First-principles data

r2SCAN+rVV10 predicts that RbTlHfSe3 (space group P21/m, no. 11) has an exfoliation energy of 24.9 meV/Å², an exfoliation energy of 69 meV/atom and a layer ionisation energy of 4.86 eV.
r2SCAN+rVV10 predicts that BiAlS (space group C2/m) has an exfoliation energy of 17.0 meV/Å², an exfoliation energy of 81 meV/atom, an exfoliation energy from a better stacking of 17.5 meV/Å², a layer states at Fermi level of 0.07 per eV per atom and a layer work function of 4.64 eV.
r2SCAN+rVV10 predicts that Ba5PS3 (space group P2/m, no. 10) has an exfoliation energy of 38.6 meV/Å² and an exfoliation energy without the dispersion term of 31.7 meV/Å².
r2SCAN+D4 gives AlS (space group R3m, no. 160) an exfoliation energy of 12.9 meV/Å².
r2SCAN+rVV10 predicts that SrCI (space group C2/m, no. 12) has an exfoliation energy of 10.6 meV/Å², an exfoliation energy of 33 meV/atom and a layer ionisation energy of 7.10 eV.
r2SCAN+U+rVV10 predicts that Co6O7 (space group R-3m, no. 166) has an exfoliation energy of 28.6 meV/Å².
r2SCAN+rVV10 predicts that AgAu2GeS4 (space group I222) has an exfoliation energy of 24.4 meV/Å², an exfoliation energy of 120 meV/atom, a layer work function of 6.05 eV, a layer net moment of 0.94 μB per formula unit and a layer thickness between outermost nuclei of 2.76 Å.